Calculated properties

- CsC₄O₃SF₉ (P2₁): r2SCAN and r2SCAN+rVV10 refractive index nb (E ∥ b) 1.428, refractive index for light polarized at θ = 85° from z and φ = 180° from x 1.430, refractive index for light polarized at θ = 5° from z and φ = 0° from x 1.441
- Sr2CdO3 (Cmcm): hybrid DFT (HSE06) magnetic moment 0.0 μB/atom
- AcHgH₂F₈ (P1̄): DFT (r2SCAN) effective mass mn* for electrons 8° away from [110] 8.8 m0, effective mass mn* for electrons 12° away from [11̄0] 43 m0
- ZrTa₂C₂ (Immm): DFT (r2SCAN) Wulff shape elongation 1.01, Wulff shape flatness 1.06, area fraction of the dominant facet family in the Wulff shape 58 %, average surface energy γ_avg of the Wulff particle 2.31 J/m^2, nanoparticle formation energy (size 5 nm) -0.485 eV per atom, ECS sphericity 0.85
- MnNi₂Cu (I4̄m2): r2SCAN with spin–orbit coupling spin magnetization μ₀M 0.07 T
- BaPd₂Sb₂ (I4/mmm): DFT (r2SCAN) a 4.739 Å, c-axis length 11.13 Å, density 7.890 g cm⁻³, average nearest-neighbour interatomic distance 2.883 Å; vs observed: a = 4.725, c = 10.772 Å (ThCr2Si2 type)
- Ca2ScRuO6 (P21/c): DFT (r2SCAN) elastic tensor component C46 1.2 GPa
- Cs₂NaInH₆ (Fm3̄m): PBEsol+D3(BJ)-ATM lowest Γ-point phonon frequency excluding acoustic modes (imaginary reported as negative) 80.82 1/cm, mean clamped-ion dielectric constant 4.261, mean long-wavelength refractive index 2.064, ne − no 0.000
- ordered CdSnSb₀.₅P₁.₅ (C2), Ni_Sn: hybrid DFT (HSE06) (-/2-) thermodynamic transition level above the valence band edge 0.53 eV, (-/2-) thermodynamic transition level below the conduction band edge 0.27 eV
- Sc₅Ga₃Al (P6₃/mcm): DFT (r2SCAN) abs(CQ) for Al 1.92 MHz, frequency of the uppermost Al NQR line 0.576 MHz
- ZnMnCrS₄ (Imma): DFT (r2SCAN) plasma frequency ωp 1.81 eV, root-mean-square Fermi velocity 2.88 ×10⁵ m/s, λ × ρ0 47.6 ×10⁻¹⁶ Ω m², ħω_p,min 1.50 eV, largest principal plasma frequency 2.09 eV, ρ × λ (best axis) 38.4 ×10⁻¹⁶ Ω m²
- glassy Si₂₁.₃Al₁₈.₉O₃₇.₇N₂₂.₁: r2SCAN+rVV10 (remark: a learned potential made the glass) κ_min (Cahill-Pohl, 300 K) 1.4 W/(m·K), Cahill–Pohl κ_min(T → ∞) 1.9 W/(m·K), longitudinal sound speed cL 8.14 km/s, shear-wave velocity VS 4.70 km/s